[PET-MAD-S 1.6 (machine-learned potential)] B1 Ga1 P2 (P3m1, trigonal): unit cell volume = 62.92 Å³, number of atoms in the cell = 4, volume per atom = 15.73 Å³
[DFT (r2SCAN)] LiPN2 (I-42d): volume of the conventional unit cell (Z = 4) = 148.6 Å³
[r2SCAN+U] O4 Si1 W1 (C2/m, monoclinic): unit cell volume (24 atoms) = 227.5 Å³
[r2SCAN+D3(BJ)] Al3 Sn1 Ti1 Zr3 (Pm, monoclinic): cell volume V (Z = 1) = 150.8 Å³
[hybrid DFT (HSE06)] F3 Hg1 K1 (Pm-3m, cubic): conventional cell volume (Z = 1) = 93.52 Å³
[PET-OMat-S (machine-learned potential)] germanium selenide (P63/mmc, hexagonal): unit cell volume = 93.46 Å³, number of formula units Z = 2, volume per atom = 23.37 Å³
[PBE+D3] Tl4CdI6 (P4/mnc): cell volume V (Z = 2) = 804.8 Å³
[r2SCAN+rVV10] K2 La1 S4 U1 (P2/m, monoclinic): volume of the conventional unit cell = 223.0 Å³, number of atoms in the cell = 8
[DFT-PBEsol] P1 Po1 Th2 (R-3m, rhombohedral): volume of the conventional unit cell (hexagonal axes, Z = 3) = 339.6 Å³
[PET-OMat-S+D3(BJ) (machine-learned potential)] Ca2MgSbBi (Cmc21): cell volume V = 581.2 Å³, number of atoms in the cell = 20
[DFT (r2SCAN)] ZrWTc2 (Fm-3m): volume of the unit cell (16 atoms) = 258.4 Å³, volume per atom = 16.15 Å³
[SevenNet-0 (machine-learned potential)] CuAu-ordered Ga2PAs: volume of the conventional unit cell = 88.57 Å³, number of atoms in the cell = 4
[DFT-PBEsol] Ga1 Ir1 Ru1 Zn1 (F-43m, cubic): cell volume (16 atoms) = 214.6 Å³
[rev-vdW-DF2] O2 Pb1 Zn1 (P4mm, tetragonal): conventional cell volume (4 atoms) = 65.48 Å³, volume per atom = 16.37 Å³
[DFT-PBEsol] NbTa3Co7Cu (P3m1): cell volume (Z = 1) = 147.9 Å³
[HISS] Ir4 Sc1 Sr1 (F-43m, cubic): unit cell volume (Z = 4) = 419.0 Å³, volume per atom = 17.46 Å³